Calculated properties

tetragonal W-Co compound W4Co in I4/m by PET-OMat-S (machine-learned potential) -> volume of the unit cell 152.4 Å³, number of formula units Z 2, volume per atom 15.24 Å³